Simulation summary

According to HSE06+D3, NbS2I2 (C2/m, No. 12) has a volume of the unit cell of 537.2 Å³ and a number of formula units Z of 4. According to DFT-r2SCAN, Li5BiO5 (C2/m, No. 12) has a volume of the unit cell (Z = 2) of 230.9 Å³ and a volume per atom of 10.50 Å³. According to r2SCAN+rVV10, Cd3MgCu2O6 (P31m) has a volume of the unit cell of 164.1 Å³ and a number of atoms in the cell of 12. At the r2SCAN+rVV10 level, RbZnSbTe3 (Cmcm, No. 63) shows a volume of the unit cell of 800.9 Å³ and a number of atoms in the cell of 24. According to DFT-HSE06, Pr2Zn2Al4SiGe (Amm2, No. 38) has a volume of the unit cell of 384.7 Å³ and a number of formula units Z of 2. According to DFT-PBEsol, CdZn3O4 (R3m, No. 160) has a volume of the unit cell (hexagonal axes, 24 atoms) of 307.0 Å³ and a volume per atom of 12.79 Å³. According to DFT-r2SCAN, Sc3SiS2 (Immm) has a volume of the unit cell of 224.4 Å³ and a number of atoms in the cell of 12. At the r2SCAN+SOC level, LuZrGe4 (Pm, No. 6) shows a volume of the unit cell of 114.2 Å³, a number of formula units Z of 1 and a volume per atom of 19.04 Å³.